Simulation summary

orthorhombic LiNiSi₂ in Cmcm, no. 63 was studied in PBE, where its cell volume equals 228.3 Å³, its number of formula units Z equals 4 and its volume per atom equals 14.27 Å³.